Simulation summary

| formula | space group | method | remark | net magnetic moment per f.u. [Bohr magnetons] |
|---|---|---|---|---|
| trigonal vanadium chromium sulfide (VCr$_{2}$S$_{6}$) | P-31m | DFT-LDA | another spin order may be lower | 5.05 |
| monoclinic MnFeCo$_{3}$PtNi$_{2}$ | P2/m | vdW-DF-cx | another spin order may be lower | 12.38 |
| cubic copper silicide (Cu$_{2}$Si) | Fm-3m | r2SCAN meta-GGA | - | 0.00 |
| tetragonal NaBVO$_{4}$ | I-4 | PBEsol+SOC | another spin order may be lower | 1.00 |
| orthorhombic titanium niobium vanadium oxide (Ti$_{2}$NbVO$_{8}$) | Pmmm | r2SCAN meta-GGA | another spin order may be lower | 1.72 |
| orthorhombic Pt-Ni compound PtNi$_{2}$ | Immm | r2SCAN+rVV10 | - | 1.99 |
| trigonal Zr-Co-Ga compound Zr$_{3}$Co$_{8}$Ga | P3m1 | r2SCAN meta-GGA | - | 0.00 |
| rhombohedral TlIO$_{3}$ | R3m | HSE06 hybrid DFT | - | 0.00 |
| VMn5RhIr5Pd | I4mm | r2SCAN meta-GGA | - | 0.00 |
| Mg2TiMnO6 | P4/mmm | GGA-PBEsol | not the ground state | 3.02 |
| TaMo2Ge3Si3 | P4/nmm | GGA-PBE | - | 0.00 |
| rhombohedral Zr-Mn-Fe compound Zr$_{3}$MnFe$_{8}$ | R3m | GGA-PBE | - | 16.70 |
| tetragonal Co$_{4}$GeSi | P4/mmm | MS-B86bl | another spin order may be lower | 2.06 |
| tetragonal Cr-Co-Ni compound CrCoNi$_{6}$ | I4/mmm | r2SCAN meta-GGA | another spin order may be lower | 4.78 |
| tetragonal calcium beryllium nitride (Ca$_{2}$BeN$_{2}$) | I4/mmm | r2SCAN meta-GGA | - | 0.00 |
| hexagonal molybdenum rhodium phosphide (MoRhP) | P-62m | GGA-PBE | - | 0.00 |
| cubic Sc-Ir-Co compound Sc$_{2}$IrCo | Fm-3m | DFT-LDA | - | 0.10 |
| tetragonal Sc-Ni-Zn compound ScNi$_{4}$Zn$_{2}$ | P4$_{2}$/mnm | r2SCAN meta-GGA | - | 0.00 |
| tetragonal La-Zr-Zn compound La$_{2}$ZrZn | P4mm | r2SCAN meta-GGA | - | 0.00 |
| orthorhombic V-Mn-Ga compound V$_{2}$MnGa | Immm | r2SCAN meta-GGA | - | 0.00 |
| V2SSeTe2 | P3m1 | GGA-PBEsol | another spin order may be lower | 1.51 |
| orthorhombic TaWPS | Pmm2 | r2SCAN meta-GGA | - | 0.00 |
| orthorhombic barium chromium nitride (Ba$_{2}$CrN$_{3}$) | Cmce | r2SCAN meta-GGA | - | 0.00 |
| orthorhombic CsSi$_{2}$O$_{3}$N | I2$_{1}$2$_{1}$2$_{1}$ | r2SCAN+rVV10 | - | 0.00 |
| Mn2FeMoO6 | R3 | r2SCAN meta-GGA | - | 4.0 |
| Ca2Fe2O5 | Pnma | optB86b-vdW | in its own antiferromagnetic order | 0.00 |
| orthorhombic zirconium iron silicide (ZrFeSi) | Pnma | GGA-PBE | - | 0.00 |
| hexagonal yttrium osmium boride (YOs$_{3}$B$_{2}$) | P6/mmm | r2SCAN meta-GGA | - | 0.00 |
| BiZr4Te3 | P-6m2 | r2SCAN+rVV10 | - | 0.00 |
| hexagonal lanthanum nickel antimonide (La$_{3}$NiSb$_{5}$) | P6$_{3}$/mcm | r2SCAN meta-GGA | - | 0.00 |
| trigonal silver rhenium fluoride (Ag$_{2}$ReF$_{6}$) | P-3m1 | OFR2 | another spin order may be lower | 3.00 |
| hexagonal titanium thallium carbide (Ti$_{2}$Tl$_{2}$C) | P6$_{3}$/mmc | r2SCAN meta-GGA | - | 0.00 |